DFT results

With G0W0 from HSE06, we obtain for antifluorite magnesium stannide (start: HSE06) a minimum direct G0W0 band gap (HSE06 starting point) of 2.11 eV and a G0W0 offset of the lowest direct gap above the band gap (HSE06 starting point) of 1.62 eV. In the lab, it shows a smallest direct gap of 1.2 eV. Calculations on TlPtKH₆ [F4̄3m] (start: HSE06) with G0W0 from HSE06 yield a minimum direct G0W0 band gap (HSE06 starting point) of 4.70 eV and a G0W0 offset of the lowest direct gap above the band gap (HSE06 starting point) of 0.16 eV. Calculations on Ba₈O₁₈ [Fmmm] (start: HSE06) with G0W0 from HSE06 yield a minimum direct G0W0 band gap (HSE06 starting point) of 1.77 eV and a G0W0 offset of the lowest direct gap above the band gap (HSE06 starting point) of 0.00 eV. With G0W0 from HSE06, we obtain for AgHg2InTe4 [I-42m] (start: HSE06) a minimum direct G0W0 band gap (HSE06 starting point) of 0.59 eV and a G0W0 offset of the lowest direct gap above the band gap (HSE06 starting point) of 0.00 eV.